Calculated properties

formula, symmetry, functional, result
LaMoB4, Pbam, r²SCAN, energy above the hull (EAH) 43 meV atom⁻¹; cohesive energy of the solid 6.24 eV/atom; density ρ 6.64 g/cc
triplite lithium copper fluorosulfate, -, r2SCAN+U, energy above the hull (EAH) 4 meV atom⁻¹; density ρ 3.53 g/cc